Within r2SCAN+rVV10, C9H9N5O3 (space group Cc) is found to have an electron density of states mass of 14 m_e, an effective density of conduction states at 300 K of 1.4e+21 per cm³, a distance to the next conduction band of 0.00 eV, a hole mass of 9.0 m_e, a hole density of states mass of 10 m_e and an effective density of valence states at 300 K of 8.2e+20 per cm³.

Within r2SCAN, Ce2OS2 (space group Pnma) is found to have an electron density of states mass of 0.80 m_e, an effective density of conduction states at 300 K of 1.8e+19 per cm³, a distance to the next conduction band of its spin of 0.00 eV, a distance to the conduction bottom of the other spin of 0.32 eV, a hole density of states mass of 22 m_e and an effective density of valence states at 300 K of 2.6e+21 per cm³.